First-principles data

At the r²SCAN level, conichalcite CaCu(AsO$_{4}$)(OH) (absolute temperature 300 K) shows a phonon frequency below which 50% of the heat is carried for a grain size of 100 nm of 67 cm^-1 and a phonon frequency below which 90% of the heat is carried for a grain size of 100 nm of 152 cm^-1.

At the r²SCAN level, Ge$_{2}$O$_{3}$F$_{2}$ (P-1) (absolute temperature 600 K) shows a phonon frequency below which 50% of the heat is carried for a grain size of 100 nm of 105 cm^-1 and a phonon frequency below which 90% of the heat is carried for a grain size of 100 nm of 314 cm^-1.